We ran r2SCAN on VRhPtZn (P4mm) and found that its d_NN(V–Rh) is 2.57 angstrom, its d_NN(Rh–Zn) is 2.65 angstrom and its d_NN(Pt–Zn) is 2.69 angstrom.
We ran r2SCAN on Au3In2Ga (Cmcm) and found that its d_NN(Au–Ga) is 2.64 angstrom and its d_NN(Au–In) is 2.84 angstrom.
We ran r2SCAN on SrAg2BiF8 (P-1) and found that its d_NN(Ag–F) is 2.19 angstrom, its d_NN(Bi–F) is 2.32 angstrom and its d_NN(Sr–F) is 2.47 angstrom.
When Zr2Mo3Co (R-3m) is calculated with r2SCAN, the minimum Mo–Mo interatomic distance is 2.60 angstrom, the d_NN(Mo–Co) is 2.67 angstrom and the d_NN(Zr–Co) is 3.05 angstrom.
We ran r2SCAN on LaMgZnIn (F-43m) and found that its d_NN(La–In) is 3.17 angstrom and its d_NN(Mg–Zn) is 3.17 angstrom.
We ran r2SCAN on NbVCo2 (P4/mmm) and found that its d_NN(V–Co) is 2.53 angstrom and its d_NN(Nb–Co) is 2.65 angstrom.
We ran r2SCAN on Y3PSe2 (P-3m1) and found that its d_NN(Y–P) is 2.78 angstrom and its d_NN(Y–Se) is 2.88 angstrom.
We ran r2SCAN on Ba3HfF10 (Cmcm) and found that its d_NN(Hf–F) is 2.04 angstrom and its d_NN(Ba–F) is 2.61 angstrom.
We ran r²SCAN+rVV10 on Tl4HgCl4 (I4/m) and found that its d_NN(Tl–Cl) is 2.97 angstrom and its d_NN(Tl–Hg) is 3.27 angstrom.
When Ba3In2Al3 (P63/mmc) is calculated with r2SCAN, the minimum Al–Al interatomic distance is 2.78 angstrom, the d_NN(In–Al) is 2.87 angstrom and the d_NN(Ba–In) is 3.56 angstrom.
We ran r²SCAN+rVV10 on Ba2Pd2Ga (R-3m) and found that its d_NN(Pd–Ga) is 2.61 angstrom and its d_NN(Ba–Pd) is 3.23 angstrom.
We ran r²SCAN+rVV10 on C14H15BrN2O2 (C2) and found that its d_NN(H–N) is 1.03 angstrom, its d_NN(C–H) is 1.08 angstrom, its d_NN(C–O) is 1.22 angstrom, its minimum C–C interatomic distance is 1.35 angstrom, its d_NN(C–N) is 1.35 angstrom and its d_NN(C–Br) is 1.88 angstrom.
When Mg4HfPd5 (P4/mmm) is calculated with r2SCAN, the d_NN(Mg–Pd) is 2.74 angstrom and the d_NN(Hf–Pd) is 2.80 angstrom.
When TaMo2Fe9 (R-3m) is calculated with r2SCAN, the minimum Fe–Fe interatomic distance is 2.38 angstrom, the d_NN(Mo–Fe) is 2.75 angstrom and the d_NN(Ta–Fe) is 2.76 angstrom.
We ran r²SCAN+rVV10 on LaAuTeS (Pbcm) and found that its d_NN(Au–S) is 2.56 angstrom, its d_NN(Au–Te) is 2.65 angstrom and its d_NN(La–S) is 2.99 angstrom.
When MgTi4N2S (P-6m2) is calculated with r2SCAN, the d_NN(Ti–N) is 2.07 angstrom, the d_NN(Ti–S) is 2.47 angstrom and the d_NN(Mg–Ti) is 3.09 angstrom.